DFT results

DFT (r2SCAN) gives Pb(SCN)₂ (lead(II) thiocyanate) [C2/c] a calculated band gap of 2.9 eV.
DFT (r2SCAN) gives Na2TlBO3 [Pmmn] a hole effective mass in the heaviest direction of 2.85 m_e, a splitting between the top two valence bands at the VBM of 0.00 eV, a minimum energy separation to the next conduction band for states near the CBM of 0.00 eV and a minimum splitting between the top two valence bands near the VBM of 0.00 eV.
hybrid DFT (HSE06) predicts that CdB6O10 [C2] has a mean atomic volume of 11 A^3/atom.
HSE06 with spin-orbit coupling gives KP7 [P21/m] a calculated band gap of 1.7 eV.
r2SCAN+rVV10 gives SrTh$_{2}$N$_{2}$F$_{4}$ [#139] a min. optical phonon freq. of 79 cm⁻¹, a max. Gamma-point phonon frequency (incl. LO/TO splitting) of 645 cm⁻¹ and a total width Δω of the hyperbolic spectral ranges of 419 cm⁻¹.
an independent-particle absorption spectrum (r2SCAN+rVV10, shifted to HSE06's gap) predicts that Mo$_{3}$Se$_{2}$S$_{4}$ [#189] has a Δn(589 nm) of 1.724, a refractive index n (λ = 589 nm) of 4.12 and a calculated optical absorption edge minus bandgap of 0.34 eV.
r2SCAN+rVV10 gives Rb$_{2}$TlAuS$_{2}$ [#15] a K$_{0}$ of 21 GPa.
DFT (LDA) gives YAlN2 [P3m1] (-1.5% biaxial strain in the (0001) plane) a CBM effective mass of 0.27 m_e.